{"compound": "tetragonal V5Mn4Ru", "space_group": "P4/mmm", "method": "r2SCAN", "reflectance trough wavelength [nm]": 490, "R at the reflectance dip [%]": 49}
{"compound": "hexagonal SrLaPt2P2", "space_group": "P63/mmc", "method": "r2SCAN", "reflectance trough wavelength [nm]": 460, "R at the reflectance dip [%]": 31}